Computed values

crystal  symmetry  method  result
tetragonal Co$_6$LuTi$_4$Zr  I4/mmm  DFT-LDA  magnetic moment per formula unit 0.00 μB
AlVO4  F-43m  GGA-PBEsol  total magnetic moment 0.00 μB per formula unit
orthorhombic ClFSn  Pnma  optB86b-vdW  total magnetic moment per formula unit 0.00 μB
Hf3MnFe8  R3m  r²SCAN  magnetic moment 19.05 μB per formula unit
orthorhombic Cs$_2$FeS$_4$V  F222  r2SCAN+rVV10  total spin moment 0.00 μB per formula unit
tetragonal BrO$_2$RaTl  P4mm  r2SCAN+rVV10  total magnetic moment per formula unit 0.00 μB
cubic CaO$_{12}$Pt$_4$Zn$_3$  Im-3  r²SCAN  magnetic moment 0.00 μB per formula unit
tetragonal Hg$_2$STe  I-42d  r2SCAN+rVV10  magnetic moment 0.00 μB per formula unit
KCuThSe3  Cmcm  r2SCAN+rVV10  net moment 0.00 μB/formula unit
rhombohedral InTe$_2$Y  R-3m  r²SCAN  net moment 0.00 μB/formula unit
Na2InBr3  Immm  vdW-DF-cx  total magnetic moment 0.00 μB/formula unit
tetragonal PV$_3$  P4$_2$/n  r²SCAN  total magnetic moment 0.00 μB per formula unit